{"formula": "rhombohedral V2LiO4", "sg": "R-3m, no. 166", "xc": "r2SCAN+U", "lightness (L*)": 33, "a* coordinate in CIELAB color space": -4, "colour coordinate b*": -17, "chroma C*": 18}
{"formula": "La4Ni3Pt", "sg": "Pmm2", "xc": "r²SCAN", "lightness (L*)": 80, "a* coordinate in CIELAB color space": -1, "colour coordinate b*": 4, "chroma C*": 4}
{"formula": "HfPdPtAu", "sg": "I-4m2", "xc": "r²SCAN", "lightness (L*)": 76, "a* coordinate in CIELAB color space": 5, "colour coordinate b*": -1, "chroma C*": 5}
{"formula": "monoclinic Zn3Rh2Ca4", "sg": "C2/m, no. 12", "xc": "r²SCAN", "lightness (L*)": 76, "a* coordinate in CIELAB color space": 3, "colour coordinate b*": 5, "chroma C*": 6}
{"formula": "orthorhombic Zn2PdMg3", "sg": "Cmmm, no. 65", "xc": "r²SCAN", "lightness (L*)": 92, "a* coordinate in CIELAB color space": 0.00, "colour coordinate b*": 2, "chroma C*": 2}
{"formula": "monoclinic Zn3Cu2Sr2", "sg": "C2/m, no. 12", "xc": "r²SCAN", "lightness (L*)": 80, "a* coordinate in CIELAB color space": 4, "colour coordinate b*": 4, "chroma C*": 6}
{"formula": "tetragonal CuFeLa2C", "sg": "P4/mmm, no. 123", "xc": "r²SCAN", "lightness (L*)": 76, "a* coordinate in CIELAB color space": -3, "colour coordinate b*": 1, "chroma C*": 4}
{"formula": "cubic InAgScY", "sg": "F-43m, no. 216", "xc": "r²SCAN", "lightness (L*)": 71, "a* coordinate in CIELAB color space": 3, "colour coordinate b*": 3, "chroma C*": 4}
{"formula": "hexagonal Sc3Y", "sg": "P-6m2, no. 187", "xc": "r²SCAN", "lightness (L*)": 79, "a* coordinate in CIELAB color space": 0.00, "colour coordinate b*": -2, "chroma C*": 2}
{"formula": "monoclinic Sn3Tl2Se6", "sg": "C2/m, no. 12", "xc": "r2SCAN+rVV10", "lightness (L*)": 65, "a* coordinate in CIELAB color space": -2, "colour coordinate b*": -4, "chroma C*": 4}
{"formula": "orthorhombic V4P2N", "sg": "Pbam, no. 55", "xc": "r²SCAN", "lightness (L*)": 80, "a* coordinate in CIELAB color space": 0.00, "colour coordinate b*": 5, "chroma C*": 5}
{"formula": "cubic Zn23Y6P", "sg": "Fm-3m, no. 225", "xc": "r²SCAN", "lightness (L*)": 81, "a* coordinate in CIELAB color space": 1, "colour coordinate b*": 4, "chroma C*": 4}
{"formula": "Zr3IrGa5", "sg": "P-62m", "xc": "r²SCAN", "lightness (L*)": 77, "a* coordinate in CIELAB color space": -2, "colour coordinate b*": 1, "chroma C*": 2}
{"formula": "orthorhombic La5Sb4S", "sg": "Immm, no. 71", "xc": "r2SCAN+rVV10", "lightness (L*)": 66, "a* coordinate in CIELAB color space": -1, "colour coordinate b*": -1, "chroma C*": 2}
{"formula": "orthorhombic Al3Pd4Y2", "sg": "Cmce, no. 64", "xc": "r²SCAN", "lightness (L*)": 78, "a* coordinate in CIELAB color space": 1, "colour coordinate b*": 10, "chroma C*": 10}
{"formula": "orthorhombic Cu5Mg", "sg": "Cmmm, no. 65", "xc": "r²SCAN", "lightness (L*)": 87, "a* coordinate in CIELAB color space": 4, "colour coordinate b*": 17, "chroma C*": 18}
{"formula": "SrAu2ZnIn", "sg": "I-4m2", "xc": "r²SCAN", "lightness (L*)": 87, "a* coordinate in CIELAB color space": 0.00, "colour coordinate b*": 5, "chroma C*": 5}
{"formula": "tetragonal Ni2TaB2", "sg": "I4/mmm, no. 139", "xc": "r²SCAN", "lightness (L*)": 78, "a* coordinate in CIELAB color space": -1, "colour coordinate b*": 6, "chroma C*": 6}
{"formula": "cubic NiFe4Ta", "sg": "F-43m, no. 216", "xc": "r²SCAN", "lightness (L*)": 82, "a* coordinate in CIELAB color space": -1, "colour coordinate b*": 6, "chroma C*": 6}
{"formula": "monoclinic Mo2V5", "sg": "C2/m, no. 12", "xc": "r²SCAN", "lightness (L*)": 81, "a* coordinate in CIELAB color space": 0.00, "colour coordinate b*": 4, "chroma C*": 4}
{"formula": "rhombohedral Sn7Te10", "sg": "R-3m, no. 166", "xc": "r2SCAN+rVV10", "lightness (L*)": 74, "a* coordinate in CIELAB color space": -3, "colour coordinate b*": -6, "chroma C*": 6}
{"formula": "CoZn2Si", "sg": "P63/mmc", "xc": "r²SCAN", "lightness (L*)": 73, "a* coordinate in CIELAB color space": -2, "colour coordinate b*": -1, "chroma C*": 2}
{"formula": "tetragonal RuCaSrO4", "sg": "I4mm, no. 107", "xc": "r²SCAN", "lightness (L*)": 50, "a* coordinate in CIELAB color space": -11, "colour coordinate b*": 0.00, "chroma C*": 11}
{"formula": "tetragonal Zn4AuY5", "sg": "P4/mmm, no. 123", "xc": "r²SCAN", "lightness (L*)": 75, "a* coordinate in CIELAB color space": 0.00, "colour coordinate b*": 1, "chroma C*": 2}
{"formula": "cubic RhGdNaH6", "sg": "F-43m, no. 216", "xc": "r²SCAN", "lightness (L*)": 40, "a* coordinate in CIELAB color space": 22, "colour coordinate b*": 8, "chroma C*": 23}
{"formula": "tetragonal NbTiHf2N", "sg": "P4/mmm, no. 123", "xc": "r²SCAN", "lightness (L*)": 78, "a* coordinate in CIELAB color space": -1, "colour coordinate b*": 5, "chroma C*": 5}
{"formula": "orthorhombic Ni6MoTi", "sg": "Pmm2, no. 25", "xc": "r²SCAN", "lightness (L*)": 83, "a* coordinate in CIELAB color space": 1, "colour coordinate b*": -2, "chroma C*": 3}
{"formula": "tetragonal Mg12ScY3", "sg": "P4/mmm, no. 123", "xc": "r²SCAN", "lightness (L*)": 77, "a* coordinate in CIELAB color space": 4, "colour coordinate b*": 5, "chroma C*": 6}
{"formula": "monoclinic Pt3RhB2", "sg": "Pm, no. 6", "xc": "r²SCAN", "lightness (L*)": 76, "a* coordinate in CIELAB color space": -1, "colour coordinate b*": 6, "chroma C*": 6}
{"formula": "tetragonal Al2AgTi", "sg": "P4/mmm, no. 123", "xc": "r²SCAN", "lightness (L*)": 77, "a* coordinate in CIELAB color space": 0.00, "colour coordinate b*": 2, "chroma C*": 2}
{"formula": "monoclinic Tl4Ba", "sg": "C2/m, no. 12", "xc": "r²SCAN", "lightness (L*)": 85, "a* coordinate in CIELAB color space": 0.00, "colour coordinate b*": -1, "chroma C*": 1}
{"formula": "monoclinic YSb2", "sg": "C2/m, no. 12", "xc": "r2SCAN+rVV10", "lightness (L*)": 72, "a* coordinate in CIELAB color space": 4, "colour coordinate b*": -1, "chroma C*": 4}